Computed values

We ran hybrid DFT (HSE06) on Sb on Sn's site in ZnSnSb2 (space group I-42d) and found that its (+1/0) donor level above the valence band is 0.57 eV and its (+1/0) donor level below the conduction band is 0.00 eV.
We ran r2SCAN with HSE06 band edges on Li on Zn's site in SrCaZnP2 (space group Cmc21) and found that its (0/-1) acceptor level above the valence band is 0.02 eV and its (0/-1) acceptor level below the conduction band is 0.98 eV.
When In on Cd's site in Cd(HF)(AsF6)2 (space group P21/c) is calculated with hybrid DFT (HSE06) (remark: further charges may be stable), the (+1/-1) transition level above the valence band is 5.42 eV and the (+1/-1) transition level below the conduction band is 1.56 eV.
We ran DD-RSH-CAM on interstitial Li in LiPrO2 (space group P21/c) (remark: further charges may be stable; 4f levels left out) and found that its (+1/0) donor level above the valence band is 5.39 eV and its (+1/0) donor level below the conduction band is 0.85 eV.
We ran hybrid DFT (HSE06) on the Cl<sub>S</sub> defect in RbYS<sub>2</sub> (space group R-3m) and found that its (+1/0) donor level above the valence band is 3.20 eV and its (+1/0) donor level below the conduction band is 0.07 eV.
We ran r2SCAN+rVV10 with HSE06 band edges on the H<sub>i</sub> defect in Ag<sub>2</sub>CdSiTe<sub>4</sub> (space group I-42m) and found that its (+1/-1) transition level above the valence band is 0.45 eV and its (+1/-1) transition level below the conduction band is 0.66 eV.
When the V<sub>Ta</sub> defect in AlTaO<sub>4</sub> (space group C2/m) is calculated with r2SCAN with HSE06 band edges, the (+2/+1) double donor level above the valence band is 0.96 eV, the (+2/+1) double donor level below the conduction band is 4.79 eV, the (+1/0) donor level above the valence band is 1.28 eV, the (+1/0) donor level below the conduction band is 4.46 eV, the (0/-1) acceptor level above the valence band is 1.88 eV and the (0/-1) acceptor level below the conduction band is 3.86 eV.
We ran DD-RSH-CAM on the S<sub>O</sub> defect in MgP<sub>2</sub>O<sub>6</sub> (space group C2/c) (site 8f at 0.08 0.11 0.15) and found that its (+1/0) donor level above the valence band is 2.45 eV and its (+1/0) donor level below the conduction band is 8.24 eV.